C26H20Eu2N4O18 (P-1, triclinic) by r2SCAN+rVV10 -> elastic constant (C11) 36.5 GPa, elastic constant (C12) 14.2 GPa, elastic constant (C13) 18.9 GPa, elastic constant (C22) 64.8 GPa, elastic constant (C23) 13.2 GPa, elastic constant (C33) 24.8 GPa
Li2Ba2AsP (P-6m2, hexagonal) by r2SCAN+rVV10 -> distance to the next valence band 0.00 eV
YFe2O4 (C2/m) by r2SCAN+U -> shear modulus 61.6 GPa, Young's modulus 164 GPa, Poisson ratio 0.33, density 4.97 g/cm³, hydrostatic bulk modulus 159 GPa, universal anisotropy index 0.23
La2O2Te (P63/mmc, hexagonal), evaluated at temperature T = 300 K by DFT-r2SCAN -> cubic forces at classical thermal displacements percent of harmonic 15, four phonon percent of heat carrying phonons scattering 5, tunnelling percent of conductivity 2
BaSrW2O8 (I-4m2, tetragonal) by DFT-r2SCAN (remark: signs depend on the cell's orientation) -> ions' part of the Pockels coefficient (r13) 0.35 pm/V, ions' part of the Pockels coefficient (r51) -0.19 pm/V
BaFe2Se3 (Pm), at 300 K by r2SCAN+rVV10 -> lattice thermal conductivity 0.50 W/(m K), isotopically pure lattice thermal conductivity 0.50 W/(m K), lattice thermal conductivity in 100 nm grains 0.47 W/(m K), lattice thermal diffusivity 0.31 mm²/s, isochoric heat capacity 1.60 MJ/(m³ K), heat capacity weighted anharmonic linewidth percent of frequency 6.3
Cr3GaN (P-4m2), (100) surface by PET-MAD -> adsorption energy of whole H2 by a learned potential, which relaxed the structures -0.61 eV
Fe2Co3Si (Cmmm, orthorhombic) by r2SCAN+SOC -> spin magnetisation 1.86 T